Computed values

According to PBEsol, Y2PtO2 (space group I4/mmm) has a volume of 16.7 Å3/atom.
At the r²SCAN+U level, MgNiPuO6 (space group C2/c) shows an energy above hull (E_hull) of 181 meV atom⁻¹ and a mass per unit volume of 6.91 g/cm³.